Simulation summary

Zn₂FeWO₆ (P2₁/c) by hybrid DFT (HSE06) -> sizes of the largest moments within atomic spheres (Fe) 3.40 μB
Sr2FeO3Cl (P4/nmm), at 300 K by r2SCAN+U -> median free path (heat carriers) 18 nm, median speed (heat carriers) 2.7 km/s, median lifetime (heat carriers) 6.7 ps
ordered Mg₀.₂₅Hg₀.₇₅Te (P4̄3m) by r2SCAN+rVV10 -> mean electron mass 0.05 m_e
RaCuScS₃ (Cmcm) by DFT (r2SCAN) -> mean electron mass 0.70 m_e